{"formula": "C6H5Cu2N5", "sg": "P21/c", "xc": "r2SCAN+rVV10", "calculated smallest direct gap [eV]": 1.80}
{"formula": "SbTeI", "sg": "C2/m, monoclinic", "case": "lattice parameters and atomic positions from r2SCAN+rVV10", "xc": "evGW0", "calculated smallest direct gap [eV]": 1.88}
{"formula": "TiCuPS5", "sg": "P-1, triclinic", "xc": "HSE06", "calculated smallest direct gap [eV]": 1.43, "calculated band gap in the presence of spin-orbit coupling [eV]": 1.40}
{"formula": "Mg3Cr4(PO4)6", "sg": "P-1", "xc": "HSE06", "calculated smallest direct gap [eV]": 4.36}
{"formula": "RbSrRuO3", "sg": "C2/m", "xc": "HSE06", "calculated smallest direct gap [eV]": 2.28}
{"formula": "RuInRa2O6", "sg": "Fm-3m, cubic", "xc": "HSE06", "calculated smallest direct gap [eV]": 2.48}
{"formula": "C16H20N8O8Zn", "sg": "P-1", "xc": "HSE06", "calculated smallest direct gap [eV]": 4.04, "calculated band gap in the presence of spin-orbit coupling [eV]": 3.91}
{"formula": "Sc3BiO6", "sg": "Pcca, orthorhombic", "xc": "r2SCAN+rVV10", "calculated smallest direct gap [eV]": 2.74}
{"formula": "NbOTe4Cl4", "sg": "P-1, triclinic", "xc": "HSE06", "calculated smallest direct gap [eV]": 1.20, "calculated band gap in the presence of spin-orbit coupling [eV]": 1.16, "calculated minimum direct band gap with spin-orbit coupling [eV]": 1.20}
{"formula": "Er2NdNa3Te6", "sg": "C2/m, monoclinic", "xc": "HSE06", "remark": "4f levels left out", "calculated smallest direct gap [eV]": 2.41, "calculated band gap in the presence of spin-orbit coupling [eV]": 1.47, "calculated minimum direct band gap with spin-orbit coupling [eV]": 2.28}
{"formula": "ZnBaAsF", "sg": "P4/nmm, tetragonal", "xc": "HSE06", "calculated smallest direct gap [eV]": 1.01}
{"formula": "Cr2Mn4MgO12", "sg": "C2, monoclinic", "xc": "HSE06", "calculated smallest direct gap [eV]": 2.90}